Computed values

When YAlO3 (Pnma, no. 62) is calculated with CHGNet 0.3.0 (machine-learned potential), the unit cell volume is 209.7 Å³, the number of formula units Z is 4 and the volume per atom is 10.48 Å³.

When SnCd3STe3 (P3m1, no. 156) is calculated with GGA-PBEsol, the unit-cell volume is 263.5 Å³ and the number of atoms in the cell is 8.

When WTiSe3Te (P3m1) is calculated with r2SCAN+D3(BJ), the cell volume V (12 atoms) is 267.5 Å³ and the volume per atom is 22.29 Å³.

We ran r²SCAN on NaBaVO4 (Cmcm, no. 63) and found that its unit-cell volume (28 atoms) is 446.9 Å³.

We ran GGA-PBEsol on V2O (P-3m1) and found that its unit cell volume (3 atoms) is 30.64 Å³.

When Si4H11NO2Te (Pmn21, no. 31) is calculated with MACE-MPA-0+D3(BJ) (machine-learned potential) (remark: doubtful: it relaxed to a cell whose proportions differ from the given one's by over 8%), the unit cell volume (38 atoms) is 549.7 Å³.

When SiGe (P63/mmc, no. 194) is calculated with vdW-DF-cx, the volume of the conventional unit cell is 73.27 Å³ and the number of formula units Z is 2.

We ran MACE-MPA-0 (machine-learned potential) on Al5GaAs6 (P31m, no. 157) and found that its volume of the unit cell is 282.7 Å³ and its number of atoms in the cell is 12.